crystal, space group, functional, result
As3 Cl1 Ga4 S1, Pmn21, DFT-r2SCAN, optical dielectric constant calculated with r2SCAN 7.82
Bi2 Sb2 Te3, R-3m, rev-vdW-DF2, magnetic moment per atom 0.00 μ_B/atom
Lu7Ni8Zn14, Fm-3m, DFT-r2SCAN, D_calc 9.45 g cm⁻³; energy above the lowest-energy combination of other phases 57 meV/atom; crystal binding energy relative to isolated atoms 3.40 eV atom⁻¹; DOS at the Fermi level 0.44 per eV per atom
hexagonal Y(OH)3, P63/m, DFT-r2SCAN, calculated Eg^dir 4.42 eV
Ge2 I6 Na1 Rb1, P21, DFT-HSE06, calculated Eg^dir 3.05 eV; calculated fundamental gap including spin–orbit effects 2.78 eV
Au1 O2 Sc1, P63/mmc, DFT-PBEsol, magnetic moment per atom 0.00 μ_B/atom
N5 Y1 Zr3, Cm, DFT-r2SCAN, D_calc 5.38 g cm⁻³; crystal binding energy relative to isolated atoms 6.81 eV atom⁻¹
Cl6 Cu1 Ta1, R-3, DFT-r2SCAN, D_calc 4.18 g cm⁻³; energy above the lowest-energy combination of other phases 37 meV/atom; crystal binding energy relative to isolated atoms 3.77 eV atom⁻¹